When RuAuAl2 (P4/mmm) is calculated with r²SCAN, the cell volume per atom is 14.4 Å^3/atom.
When CaInBi2 (P4/mmm) is calculated with r2SCAN+rVV10, the formation energy is -0.46 eV/atom.
When MnPaCl6 (P-31m) is calculated with r2SCAN+U+rVV10, the saturation magnetic polarisation Js is 0.20 T.
When a Zr interstitial in o-Zr3N4 is calculated with HSE, the (4+/3+) level relative to the valence band maximum is 1.49 eV and the (4+/3+) level's depth below the conduction band minimum is 0.49 eV.
We ran r²SCAN on LiNbRu2 (Fm-3m) and found that its cell volume per atom is 14.0 Å^3/atom.
We ran GGA-PBEsol on Mg3Y3RhCuZn (P-62m) and found that its formation energy is -0.38 eV/atom.
When Ag3TaSe2Te2 (Cmm2) is calculated with GGA-PBEsol (remark: without LO-TO splitting), the top zone-centre optical mode is 252 1/cm.
When SrThTa2O8 (P2) is calculated with r²SCAN, the cell volume per atom is 13.5 Å^3/atom.
We ran r²SCAN on Ni4Pd3Pt (I4/mmm) and found that its nickel site moment is 0.98 μB and its platinum site moment is 0.42 μB.
When Ba4MgTa10O30 (Imm2) is calculated with r2SCAN shifted to the HSE06 gap, the refractive index in the long-wavelength limit is 2.10, the high-frequency relative permittivity is 4.41, the n(589 nm) is 2.16, the long-wavelength refractive-index anisotropy is 0.046, the birefringence value (Δn) at λ = 589 nm is 0.055 and the νd is 28.
When AlGe2P (Pmm2) is calculated with r²SCAN, the theoretical density is 3.89 g/cc, the E_compound − E_competing phases is 32 meV/atom and the atomization energy per atom is 4.02 eV/atom.
When Ca2CdZn2Te5 (I-4m2) is calculated with GGA-PBEsol, the harmonic mean of the directional hole effective masses is 0.434 m₀.
When Cs2LaLuS4 (P-3m1) is calculated with HSE, the theoretical VBM–CBM gap is 3.10 eV.
We ran revTPSS on AuAg2Zn (P4/mmm) (in the AuCu2Zn lattice) and found that its DOS within ~0.2 eV of EF is 0.267 states/eV per atom and its average Fermi velocity is 10.99 10⁵ m/s.
We ran r²SCAN on ScCo2P2 (P4/nmm) and found that its small-sphere absorption in water over the 400–700 nm range is 13 μm²/μm³ and its small-sphere absorption in water over the 700–1350 nm range is 7.1 μm²/μm³.
When Al2CS (I-42d) is calculated with r²SCAN, the linear strain along a (%) per 1% increase in volume is 0.34 and the percent expansion of the c axis for 1% volume expansion is 0.32.